Simulation summary

G0W0+BSE predicts that H2HgNCl [Pmma] has an Eb (lowest direct exciton) of 0.572 eV and a refractive index at 589 nm including excitonic effects of 1.927.